{"compound": "La4SiN2", "space_group": "Cmcm", "method": "r2SCAN", "elastic constant (C44) [GPa]": 35.4, "elastic constant (C55) [GPa]": 41.9, "elastic constant (C66) [GPa]": 38.8}
{"compound": "CaGa2(SeO3)4", "space_group": "No. 2", "method": "r2SCAN", "elastic constant (C11) [GPa]": 151, "elastic constant (C12) [GPa]": 43.1, "elastic constant (C13) [GPa]": 44.5, "elastic constant (C22) [GPa]": 87.4, "elastic constant (C23) [GPa]": 43.5, "elastic constant (C33) [GPa]": 101}
{"compound": "YIrGe", "space_group": "No. 62", "method": "r2SCAN", "elastic constant (C11) [GPa]": 231, "elastic constant (C12) [GPa]": 70.9, "elastic constant (C13) [GPa]": 108, "elastic constant (C22) [GPa]": 245, "elastic constant (C23) [GPa]": 128, "elastic constant (C33) [GPa]": 214}
{"compound": "CaScSb", "space_group": "No. 129", "method": "r²SCAN+rVV10", "elastic constant (C11) [GPa]": 91.5, "elastic constant (C12) [GPa]": 34.5, "elastic constant (C13) [GPa]": 30.0, "elastic constant (C33) [GPa]": 111, "elastic constant (C44) [GPa]": 32.9, "elastic constant (C66) [GPa]": 50.5}